Crystal & Space group & System & Functional & V/N [Å3/atom] \\
\hline
GaV$_{2}$O$_{4}$F & C2/m, monoclinic & - & r²SCAN+U & 12 \\
MoCo$_{3}$Ni$_{4}$ & I4/mmm, tetragonal & - & r²SCAN & 11 \\
Zn$_{2}$InAl$_{3}$Se$_{8}$ & P$\bar{4}$, tetragonal & - & r²SCAN+rVV10 & 25 \\
PtCo$_{3}$Al$_{4}$ & P4/mmm, tetragonal & - & PET-OMat-S (machine-learned potential) & 12 \\
Ag$_{13}$Zn$_{2}$ & C2/m, monoclinic & - & r²SCAN & 17 \\
La$_{6}$Ir$_{3}$Te & P2$_{1}$/m, monoclinic & - & r²SCAN+rVV10 & 30 \\
Co$_{3}$Pd & P$\bar{6}$m2, hexagonal & - & WC & 12 \\
Fe4CoGa & P4/mmm & - & r²SCAN & 12 \\
Ni5GaAs2 & Immm & - & r²SCAN & 13 \\
CsLiCu$_{2}$Br$_{4}$ & I222, orthorhombic & -0.5% uniaxial strain along [100] & r²SCAN & 32 \\
Be3RuTi4 & Im-3m & - & PBEsol & 13 \\
CuSi & F$\bar{4}$3m, cubic & - & LDA & 18 \\